First-principles data

- La2GaTe (Cmcm): BEEF-vdW ΔEf -1.07 eV per atom
- monoclinic Fe2Ge2La2N (C2/m, no. 12): r2SCAN Drude plasma frequency 1.73 eV, √⟨v_F²⟩ 2.43 ×10⁵ m/s, ρλ 43.3 ×10⁻¹⁶ Ω m², minimum plasma frequency 1.46 eV, maximum plasma frequency 1.87 eV, best-axis ρλ 38.3 ×10⁻¹⁶ Ω m²